PBEsol gives a (110)-oriented surface of CoNiGeSi (space group Pmm2) (slab thickness = 6.7 Å) an electron work function of 4.8 eV.
Boltzmann equation in r²SCAN predicts that LaYO₂(O₂) (space group Cm) has a fractional contribution of intermode tunnelling to κph at T = 300 K from the phonon Boltzmann equation in r2SCAN of 2.12 %, a max-to-min anisotropy ratio of the phonon thermal conductivity at 300 K from r²SCAN BTE calculations of 1.36, a 300 K lattice thermal conductivity (LTC) in the lowest-κ direction from r2SCAN Boltzmann transport calculations of 6.91 W/mK, a r2SCAN Boltzmann-equation mean phonon linewidth relative to frequency at 300 K of 1.91 %, a r2SCAN BTE lattice thermal conductivity at 300 K, averaged over x, y and z of 8.50 W/mK and an average lattice thermal conductivity at 300 K for a grain size of 20 nm (r2SCAN) of 3.5 W/mK.
r²SCAN gives Hf4MnIr3 (space group I4/mmm) a mean atoms-in-molecules (AIM) basin volume for Hf of 12.7 Å^3, a mean atoms-in-molecules (AIM) basin volume for Mn of 15.2 Å^3 and a mean atoms-in-molecules (AIM) basin volume for Ir of 23.5 Å^3.
r²SCAN+rVV10 predicts that Cu₂Ge₃Te₄ (space group C2/m) has a hole effective mass along [010] of 0.12 m_e, an effective mass of holes at 4° to the bc-plane normal of 0.27 m_e and an effective mass of holes at 4° to the c-axis of 0.47 m_e.
r²SCAN predicts that Cs₂Bi(CO₃)₂ (space group C2/m) has a cell volume per atom of 19 A^3/atom.
r²SCAN+U gives AlVO₃ (space group P1) a hole mass mh at 2° off the b-axis of 34 m_e.
PET-OMat-S (machine-learned potential) predicts that ZnGeN₂ (space group R3̄m) has an isotropic shear modulus μ (Hill approximation) of 69.89 GPa, a modulus of elasticity (Hill average) of 187.1 GPa, an elastic tensor component C11 of 407.0 GPa, an elastic tensor component C12 of 113.0 GPa, an elastic tensor component C13 of 77.28 GPa and an elastic tensor component C33 of 390.9 GPa.
r²SCAN gives LiTi₃N₄ (space group Cmmm) an EFG Vzz (Li) of -0.03 ×10²¹ V/m².
HSE06+SOC predicts that holes in the valence band of chalcopyrite NaPN₂ has a maximum S²σ/τ at 300 K of 51 ×10¹⁰ W/(m K² s), a maximum S²σ/τ at 600 K of 65 ×10¹⁰ W/(m K² s) and a maximum S²σ/τ at 900 K of 61 ×10¹⁰ W/(m K² s).
r²SCAN+rVV10 predicts that Ag₅MnBr₁₂ (space group C2/m) has a μ_0M_s of 0.001 T and an electron spin polarisation at εF of 71 %.
r²SCAN+SOC predicts that MgHgTe₂ (space group R3m) (remark: The undoped crystal's own electrons and holes change the coefficient by 10 μV/K or more up to 10¹⁸ per cm³ at 600 K and up to 10¹⁹ at 900 K, and the second set's often at heavier doping and lower temperature too. Those values, of which some even have their sign reversed, hang on the gap, and on giving electrons and holes the same relaxation time. r2SCAN usually makes a gap too narrow. HSE06 gives these bands a gap of 0.74 eV) has an intrinsic σ/τ at 300 K of 0.00028 ×10¹⁸ per Ω m s, an intrinsic σ/τ at 600 K of 0.047 ×10¹⁸ per Ω m s and an intrinsic σ/τ at 900 K of 0.33 ×10¹⁸ per Ω m s.
r²SCAN gives CrGe (space group P213) an αV/3 at 300 K of 23.0 ×10⁻⁶ K⁻¹, a fully quasi-harmonic thermal expansion coefficient at 300 K of 25.0 ×10⁻⁶ K⁻¹, an electronic component αe of the coefficient of thermal expansion of -0.1 ×10⁻⁶ K⁻¹, a mode-averaged Grüneisen parameter ⟨γ⟩ at T = 300 K of 1.83, a thermal pressure coefficient γV at 300 K of 4.9 MPa/K and a zero-point volume expansion of 0.86 % of volume.
r²SCAN+U predicts that KCeMgBr₆ (space group P3̄1c) has a μ_0M_s of 0.036 T.
HSE06+SOC gives n-type conduction in stannite Ag₂CdSnSe₄ an absolute Seebeck coefficient S(T = 900 K) at doping level N = 1e+18 cm⁻³ of -322 μV K⁻¹, an absolute Seebeck coefficient S(T = 900 K) at doping level N = 1e+19 cm⁻³ of -173 μV K⁻¹ and an absolute Seebeck coefficient S(T = 900 K) at doping level N = 1e+20 cm⁻³ of -67 μV K⁻¹.
r²SCAN+SOC gives Sc₃CoNi₈ (space group R3m) an orbital magnetic moment of cobalt with spins along c of 0.080 μ_B and a cobalt orbital moment m_orb for S ∥ a of 0.079 μ_B.
r²SCAN gives NbOF3 (space group Cc) a net magnetization of 0.0 μ_B/atom.
r²SCAN shifted to the HSE06 gap gives AgAsO4 (space group C2/c) a refractive index extrapolated to infinite wavelength of 2.14, an electronic part of the relative permittivity (εel) of 4.57, a refractive index at a wavelength of 589 nm of 2.31, an optical birefringence (λ → ∞) of 0.347, a 589 nm birefringence of 0.408 and a reciprocal dispersive power of 7.5.
DD-r²SCANH predicts that GaAlB₂N₄ (space group R3m) (under 20 GPa pressure) has a theoretical VBM–CBM gap of 4.6 eV.
rVV10 gives PbBrCl (space group P2₁/m) an ω_max(Γ) of the simulation cell of 178.5 1/cm.
r²SCAN predicts that BaMgSn₃ (space group I4mm) has an average partial charge on barium by Bader partitioning of 1.30 e, an average partial charge on magnesium by Bader partitioning of 1.43 e and an average partial charge on tin by Bader partitioning of -0.91 e.
r²SCAN+rVV10 gives SrCaCuZn (space group R3m) a 3d orbital population per Cu atom (occupied states) of 9.9, a copper 3d band centre (filled states only, Fermi level at zero) of -3.13 eV, a 3d orbital population per Zn atom (occupied states) of 10 and a zinc 3d band centre (filled states only, Fermi level at zero) of -7.46 eV.
PBEsol gives SrCu2Ga2 (space group P4/nmm) a formation enthalpy of -0.3 eV/atom.
r²SCAN+SOC predicts that AgVO3 (space group P21/m) has a r2SCAN+SOC band gap of 1.30 eV.
r²SCAN predicts that Y₆Ni₂Ag (space group Immm) has an imaginary part of the dielectric constant due to interband transitions at 0.5 eV of 60, an imaginary part of the dielectric constant due to interband transitions at 0.75 eV of 47, an imaginary part of the dielectric constant due to interband transitions at 1 eV of 37, an imaginary part of the dielectric constant due to interband transitions at 1.25 eV of 31, an imaginary part of the dielectric constant due to interband transitions at 1.5 eV of 25 and an imaginary part of the dielectric constant due to interband transitions at 2 eV of 17.